r2SCAN predicts that LaSc₂Cu₄Al [R-3m, no. 166] has a plasma frequency of 2.56 eV, a rms Fermi velocity of 2.72 ×10⁵ m/s, a resistivity times mean free path of 22.9 ×10⁻¹⁶ Ω m², a lowest plasma frequency of 2.35 eV, a highest plasma frequency of 2.66 eV and a resistivity times mean free path along best axis of 20.8 ×10⁻¹⁶ Ω m². r2SCAN gives Y₄CoNi₃ [Pmm2, no. 25] a plasma frequency of 2.74 eV, a rms Fermi velocity of 2.79 ×10⁵ m/s, a resistivity times mean free path of 20.7 ×10⁻¹⁶ Ω m², a lowest plasma frequency of 1.37 eV, a highest plasma frequency of 3.28 eV and a resistivity times mean free path along best axis of 14.6 ×10⁻¹⁶ Ω m². r2SCAN+U gives MnPtIrO₆ [P-31c, no. 163] a plasma frequency of 0.98 eV, a rms Fermi velocity of 1.23 ×10⁵ m/s, a resistivity times mean free path of 72.2 ×10⁻¹⁶ Ω m², a lowest plasma frequency of 0.76 eV, a highest plasma frequency of 1.07 eV and a resistivity times mean free path along best axis of 65.0 ×10⁻¹⁶ Ω m². r2SCAN gives Er₃Cu₄Sn₄ [C2/m, no. 12] a plasma frequency of 3.16 eV, a rms Fermi velocity of 6.10 ×10⁵ m/s, a resistivity times mean free path of 32.4 ×10⁻¹⁶ Ω m², a lowest plasma frequency of 2.49 eV, a highest plasma frequency of 3.85 eV and a resistivity times mean free path along best axis of 23.4 ×10⁻¹⁶ Ω m². r2SCAN predicts that Ag₈Zn₃Ga₂ [C2/m, no. 12] has a plasma frequency of 5.23 eV, a rms Fermi velocity of 8.43 ×10⁵ m/s, a resistivity times mean free path of 16.3 ×10⁻¹⁶ Ω m², a lowest plasma frequency of 4.93 eV, a highest plasma frequency of 5.68 eV and a resistivity times mean free path along best axis of 14.3 ×10⁻¹⁶ Ω m². r2SCAN gives Ba₂Pd₈As [Amm2, no. 38] a plasma frequency of 2.83 eV, a rms Fermi velocity of 3.70 ×10⁵ m/s, a resistivity times mean free path of 23.8 ×10⁻¹⁶ Ω m², a lowest plasma frequency of 1.69 eV, a highest plasma frequency of 3.43 eV and a resistivity times mean free path along best axis of 16.2 ×10⁻¹⁶ Ω m². r2SCAN predicts that SrMg₂Au₄Al [R-3m, no. 166] has a plasma frequency of 5.05 eV, a rms Fermi velocity of 6.99 ×10⁵ m/s, a resistivity times mean free path of 15.3 ×10⁻¹⁶ Ω m², a lowest plasma frequency of 3.72 eV, a highest plasma frequency of 5.61 eV and a resistivity times mean free path along best axis of 13.2 ×10⁻¹⁶ Ω m². r2SCAN gives Ti5NbBi2 [I4/mmm] a plasma frequency of 2.18 eV, a rms Fermi velocity of 1.95 ×10⁵ m/s, a resistivity times mean free path of 22.1 ×10⁻¹⁶ Ω m², a lowest plasma frequency of 1.87 eV, a highest plasma frequency of 2.70 eV and a resistivity times mean free path along best axis of 15.6 ×10⁻¹⁶ Ω m². r2SCAN predicts that Y12Fe6Ge [Im-3] has a plasma frequency of 1.71 eV, a rms Fermi velocity of 1.74 ×10⁵ m/s, a resistivity times mean free path of 32.3 ×10⁻¹⁶ Ω m² and a spin polarisation of current of 27 %. r2SCAN predicts that Ca2Ag15In2 [R-3m] has a plasma frequency of 4.99 eV, a rms Fermi velocity of 7.32 ×10⁵ m/s, a resistivity times mean free path of 15.4 ×10⁻¹⁶ Ω m², a lowest plasma frequency of 4.82 eV, a highest plasma frequency of 5.07 eV and a resistivity times mean free path along best axis of 15.0 ×10⁻¹⁶ Ω m². r2SCAN gives Mg₃Ir₃CuGa₂ [P-62m, no. 189] a plasma frequency of 5.06 eV, a rms Fermi velocity of 7.39 ×10⁵ m/s, a resistivity times mean free path of 15.0 ×10⁻¹⁶ Ω m², a lowest plasma frequency of 4.72 eV, a highest plasma frequency of 5.22 eV and a resistivity times mean free path along best axis of 14.0 ×10⁻¹⁶ Ω m². r2SCAN+rVV10 gives BaAg₂SnTe₄ [I222, no. 23] a plasma frequency of 0.45 eV, a rms Fermi velocity of 3.10 ×10⁵ m/s, a resistivity times mean free path of 823 ×10⁻¹⁶ Ω m², a lowest plasma frequency of 0.31 eV, a highest plasma frequency of 0.51 eV and a resistivity times mean free path along best axis of 661 ×10⁻¹⁶ Ω m². r2SCAN predicts that Ba₂Au₇Al₁₂ [P-6, no. 174] has a plasma frequency of 3.47 eV, a rms Fermi velocity of 5.26 ×10⁵ m/s, a resistivity times mean free path of 23.3 ×10⁻¹⁶ Ω m², a lowest plasma frequency of 2.59 eV, a highest plasma frequency of 4.76 eV and a resistivity times mean free path along best axis of 12.6 ×10⁻¹⁶ Ω m². r2SCAN gives Zr₂Co₃CuAl₂ [P3m1, no. 156] a plasma frequency of 2.22 eV, a rms Fermi velocity of 2.29 ×10⁵ m/s, a resistivity times mean free path of 24.5 ×10⁻¹⁶ Ω m², a lowest plasma frequency of 1.65 eV, a highest plasma frequency of 2.45 eV and a resistivity times mean free path along best axis of 19.9 ×10⁻¹⁶ Ω m². r2SCAN predicts that VCo₄Al₅ [P4/mmm, no. 123] has a plasma frequency of 2.54 eV, a rms Fermi velocity of 3.89 ×10⁵ m/s, a resistivity times mean free path of 30.7 ×10⁻¹⁶ Ω m², a lowest plasma frequency of 1.25 eV, a highest plasma frequency of 2.98 eV and a resistivity times mean free path along best axis of 22.6 ×10⁻¹⁶ Ω m². r2SCAN predicts that YPt2Al5 [Immm] has a plasma frequency of 5.12 eV, a rms Fermi velocity of 8.31 ×10⁵ m/s, a resistivity times mean free path of 16.2 ×10⁻¹⁶ Ω m², a lowest plasma frequency of 4.93 eV, a highest plasma frequency of 5.26 eV and a resistivity times mean free path along best axis of 15.4 ×10⁻¹⁶ Ω m². r2SCAN gives La₄Cu₂In₅ [P2/m, no. 10] a plasma frequency of 3.23 eV, a rms Fermi velocity of 3.66 ×10⁵ m/s, a resistivity times mean free path of 18.8 ×10⁻¹⁶ Ω m², a lowest plasma frequency of 2.40 eV, a highest plasma frequency of 4.16 eV and a resistivity times mean free path along best axis of 12.0 ×10⁻¹⁶ Ω m². r2SCAN gives LaMgAuSn [F-43m] a plasma frequency of 2.36 eV, a rms Fermi velocity of 5.89 ×10⁵ m/s and a resistivity times mean free path of 57.2 ×10⁻¹⁶ Ω m². r2SCAN gives Sr2Ca3Rh2 [C2/m] a plasma frequency of 3.03 eV, a rms Fermi velocity of 4.59 ×10⁵ m/s, a resistivity times mean free path of 25.5 ×10⁻¹⁶ Ω m², a lowest plasma frequency of 2.79 eV, a highest plasma frequency of 3.42 eV and a resistivity times mean free path along best axis of 20.9 ×10⁻¹⁶ Ω m². r2SCAN predicts that FePdGa₂ [P4/mmm, no. 123] has a plasma frequency of 4.21 eV, a rms Fermi velocity of 5.40 ×10⁵ m/s, a resistivity times mean free path of 15.7 ×10⁻¹⁶ Ω m², a lowest plasma frequency of 2.77 eV, a highest plasma frequency of 4.77 eV and a resistivity times mean free path along best axis of 12.4 ×10⁻¹⁶ Ω m². r2SCAN gives Ta₂AuZn [Cmm2, no. 35] a plasma frequency of 5.34 eV, a rms Fermi velocity of 5.56 ×10⁵ m/s, a resistivity times mean free path of 10.8 ×10⁻¹⁶ Ω m², a lowest plasma frequency of 4.46 eV, a highest plasma frequency of 5.77 eV and a resistivity times mean free path along best axis of 8.87 ×10⁻¹⁶ Ω m². r2SCAN predicts that Ba₅Pd₂Au₅ [C2/m, no. 12] has a plasma frequency of 2.51 eV, a rms Fermi velocity of 3.74 ×10⁵ m/s, a resistivity times mean free path of 33.1 ×10⁻¹⁶ Ω m², a lowest plasma frequency of 2.28 eV, a highest plasma frequency of 2.74 eV and a resistivity times mean free path along best axis of 29.1 ×10⁻¹⁶ Ω m². r2SCAN predicts that V₂Cr₄Al₃C₃ [C2/c, no. 15] has a plasma frequency of 2.06 eV, a rms Fermi velocity of 1.74 ×10⁵ m/s, a resistivity times mean free path of 23.4 ×10⁻¹⁶ Ω m², a lowest plasma frequency of 0.85 eV, a highest plasma frequency of 2.52 eV and a resistivity times mean free path along best axis of 16.3 ×10⁻¹⁶ Ω m². r2SCAN predicts that LaPdAu₂Zn₂ [Cmmm, no. 65] has a plasma frequency of 5.55 eV, a rms Fermi velocity of 6.75 ×10⁵ m/s, a resistivity times mean free path of 11.4 ×10⁻¹⁶ Ω m², a lowest plasma frequency of 4.55 eV, a highest plasma frequency of 6.55 eV and a resistivity times mean free path along best axis of 9.14 ×10⁻¹⁶ Ω m². r2SCAN gives Na₃RhO₄ [P2/c, no. 13] a plasma frequency of 1.01 eV, a rms Fermi velocity of 1.50 ×10⁵ m/s, a resistivity times mean free path of 80.7 ×10⁻¹⁶ Ω m², a lowest plasma frequency of 0.04 eV, a highest plasma frequency of 1.66 eV and a resistivity times mean free path along best axis of 30.6 ×10⁻¹⁶ Ω m². r2SCAN+rVV10 gives Y₆PtSb₂ [P-62m, no. 189] a plasma frequency of 2.18 eV, a rms Fermi velocity of 2.93 ×10⁵ m/s, a resistivity times mean free path of 32.9 ×10⁻¹⁶ Ω m², a lowest plasma frequency of 1.32 eV, a highest plasma frequency of 3.29 eV and a resistivity times mean free path along best axis of 15.6 ×10⁻¹⁶ Ω m². r2SCAN gives Ca₂Pt₃Al₉ [Cmcm, no. 63] a plasma frequency of 3.10 eV, a rms Fermi velocity of 6.32 ×10⁵ m/s, a resistivity times mean free path of 34.4 ×10⁻¹⁶ Ω m², a lowest plasma frequency of 2.09 eV, a highest plasma frequency of 3.56 eV and a resistivity times mean free path along best axis of 26.4 ×10⁻¹⁶ Ω m². r2SCAN gives Lu4PuN5 [I4/mmm] a plasma frequency of 1.10 eV, a rms Fermi velocity of 3.90 ×10⁵ m/s, a resistivity times mean free path of 180 ×10⁻¹⁶ Ω m², a lowest plasma frequency of 0.32 eV, a highest plasma frequency of 1.32 eV and a resistivity times mean free path along best axis of 126 ×10⁻¹⁶ Ω m². r2SCAN predicts that Mg₂Rh₂Ga [P4/mbm, no. 127] has a plasma frequency of 4.36 eV, a rms Fermi velocity of 7.08 ×10⁵ m/s, a resistivity times mean free path of 20.7 ×10⁻¹⁶ Ω m², a lowest plasma frequency of 2.87 eV, a highest plasma frequency of 6.38 eV and a resistivity times mean free path along best axis of 10.5 ×10⁻¹⁶ Ω m². r2SCAN gives RhGe4 [P3121] a plasma frequency of 2.33 eV, a rms Fermi velocity of 3.47 ×10⁵ m/s, a resistivity times mean free path of 33.3 ×10⁻¹⁶ Ω m², a lowest plasma frequency of 1.93 eV, a highest plasma frequency of 2.97 eV and a resistivity times mean free path along best axis of 21.4 ×10⁻¹⁶ Ω m². r2SCAN predicts that Rb2LaNb2O7 [Cmcm] has a plasma frequency of 2.37 eV, a rms Fermi velocity of 5.66 ×10⁵ m/s, a resistivity times mean free path of 49.3 ×10⁻¹⁶ Ω m², a lowest plasma frequency of 0.05 eV, a highest plasma frequency of 2.94 eV and a resistivity times mean free path along best axis of 32.1 ×10⁻¹⁶ Ω m². r2SCAN predicts that Lu₂CoGe₂ [C2/m, no. 12] has a plasma frequency of 2.33 eV, a rms Fermi velocity of 2.86 ×10⁵ m/s, a resistivity times mean free path of 28.0 ×10⁻¹⁶ Ω m², a lowest plasma frequency of 1.85 eV, a highest plasma frequency of 2.94 eV and a resistivity times mean free path along best axis of 18.9 ×10⁻¹⁶ Ω m².